crystal & functional & remark & work of separation [J/m²] \\
\hline
vanadium(111) (Im3̄m)/indium monoselenide (0001) (P6̄m2) stack & r²SCAN+rVV10 & this method failed a lab check: work of separation & 2.76 \\
niobium monoxide (110) (Pm3̄m)/titanium dioxide (101) (I4₁/amd) stack & r²SCAN+rVV10 & this method failed a lab check: work of separation & 1.40 \\